Compound	Symmetry	Case	Method	Relative energy E_rel (reference: I-42m ordering) [meV per atom]
K2HgSiTe4	P42/mcm	P-42m-ordered, unlike-pair fraction 0%	r2SCAN meta-GGA	78.69